{"compound": "CsKAu2Cl8 (cesium potassium gold chloride)", "space_group": "C2", "method": "HSE06", "unit cell volume [Å³]": 777.7, "number of formula units Z": 2}